compound & space group & method & result \\
\hline
Y2AgAl3 & Cm & r2SCAN & volume 21.4 Å³ per atom \\
KGaH₄ & P4₂/nmc & r2SCAN & electron density of states mass 0.80 m_e; effective density of conduction states at 300 K 1.8e+19 per cm³; distance to the next conduction band 0.03 eV; hole mass 2.3 m_e; hole density of states mass 3.9 m_e; effective density of valence states at 300 K 1.9e+20 per cm³ \\